CsTbS<sub>2</sub> (space group R-3m) was studied in r2SCAN+rVV10, where its main component V<sub>zz</sub> of the EFG tensor at Cs equals -17.7 ×10²¹ V/m², its asymmetry parameter η of the Cs EFG tensor equals 0.00, its Cs quadrupolar coupling magnitude equals 1.47 MHz, its max. NQR freq. (Cs) equals 0.314 MHz, its main component V<sub>zz</sub> of the EFG tensor at S equals -0.198 ×10²¹ V/m² and its asymmetry parameter η of the S EFG tensor equals 0.00.

TiV<sub>2</sub>C<sub>2</sub> (space group Immm) was studied in r²SCAN, where its main component V<sub>zz</sub> of the EFG tensor at Ti equals 8.30 ×10²¹ V/m², its asymmetry parameter η of the Ti EFG tensor equals 0.08, its Ti quadrupolar coupling magnitude equals 49.6 MHz, its max. NQR freq. (Ti) equals 10.6 MHz, its main component V<sub>zz</sub> of the EFG tensor at V equals -6.42 ×10²¹ V/m² and its asymmetry parameter η of the V EFG tensor equals 0.47.

Cu<sub>3</sub>TaS<sub>4</sub> (space group Pmn2<sub>1</sub>) was studied in r²SCAN, where its main component V<sub>zz</sub> of the EFG tensor at Ta equals 1.85 ×10²¹ V/m², its asymmetry parameter η of the Ta EFG tensor equals 0.02, its Ta quadrupolar coupling magnitude equals 142 MHz and its max. NQR freq. (Ta) equals 30.4 MHz.

Within r2SCAN+U+rVV10, VI<sub>3</sub> (space group C2/c) is found to have a main component V<sub>zz</sub> of the EFG tensor at V of -6.92 ×10²¹ V/m², an asymmetry parameter η of the V EFG tensor of 0.54, a V quadrupolar coupling magnitude of 8.70 MHz and a max. NQR freq. (V) of 1.81 MHz.